Computed values

Calculations on a ZrRh$_{3}$ contact on InGaP$_{2}$(001) with r²SCAN with HSE06 band edges (remark: this method failed its lab check) yield an electron barrier of 0.75 eV and a hole barrier of 0.99 eV.
Calculations on UO$_{5}$As [C2/c] with r²SCAN+U yield a mean electron mass of 3.30 m_e.
Calculations on a N self-interstitial in β-NaFeO2-type MgSiN$_{2}$ (in the growth environment that most promotes this defect) with r²SCAN with HSE06 band edges (remark: further charges may be stable) yield a formation energy with Fermi level at valence band top (charge +2) of 3.12 eV, a formation energy with Fermi level at valence band top (charge +1) of 4.03 eV, a formation energy with Fermi level at valence band top (charge 0) of 5.60 eV, a formation energy with Fermi level at valence band top (charge -1) of 8.11 eV, a formation energy with Fermi level at valence band top (charge -2) of 13.94 eV and a formation energy with Fermi level at valence band top (charge -3) of 18.39 eV.
Calculations on AuCu$_{3}$Pt$_{2}$ [P4/mmm] with r2SCAN yield a states at the Fermi level per eV per atom of its element (Pt 5d) of 0.50, a states at the Fermi level per eV per atom of its element (Cu 3d) of 0.21 and a states at the Fermi level per eV per atom of its element (Au 5d) of 0.051.